Calculated properties

We ran HSE06+D3 on ZnGaAsS in R3m and found that its formation energy is -0.65 eV per atom.
When orthorhombic Cs₂As₃ in Fmmm is calculated with SCAN, the formation energy is -0.57 eV per atom.
We ran DFT-r2SCAN on rhombohedral Li₃MgGe₃O₈ in R3̄m and found that its formation energy is -1.87 eV per atom.
We ran DFT-PBEsol on orthorhombic Al₂PoTe₂ in Imm2 and found that its formation energy is -0.28 eV per atom.
We ran DFT-r2SCAN on tetragonal LaYAg₂ in P4/mmm and found that its formation energy is -0.29 eV per atom.
We ran DFT-r2SCAN on MgNiIn4 in I4/mcm and found that its formation energy is -0.12 eV per atom.
We ran BLYP on cubic MnAu₂Ga in Fm3̄m (remark: doubtful: it includes the strain energy of another functional's geometry) and found that its formation energy is -0.05 eV per atom.
When tetragonal Rb₂MnI₂Cl₄ in I4/mmm is calculated with r2SCAN+U+rVV10, the formation energy is -1.45 eV per atom.
When rhombohedral Y₃BiO₆ in R3̄ is calculated with DFT-r2SCAN, the formation energy is -3.15 eV per atom.
When tetragonal MgNi₄S₅ in I4/mmm is calculated with r2SCAN+rVV10, the formation energy is -0.48 eV per atom.
When monoclinic Na₂AgAsSeS₃ in Cm is calculated with MACE-MPA-0 (machine-learned potential), the formation energy is -0.49 eV per atom.
We ran PET-OMat-S (machine-learned potential) on cubic Nb₆PdGa in Pm3̄ and found that its formation energy is -0.17 eV per atom.
We ran PET-OMAD-S (machine-learned potential) on trigonal InGa₃PAs₃ in P3m1 and found that its formation energy is -0.26 eV per atom.
When tetragonal MgNi₄Zn₈ in I4/mmm is calculated with DFT-r2SCAN, the formation energy is -0.21 eV per atom.
We ran DFT-r2SCAN on tetragonal LaPtSi in I4₁md and found that its formation energy is -1.25 eV per atom.
We ran MACE-MPA-0 (machine-learned potential) on SrLaCu in Cmcm (remark: doubtful: it relaxed to a cell whose proportions differ from the given one's by over 8%) and found that its formation energy is -0.09 eV per atom.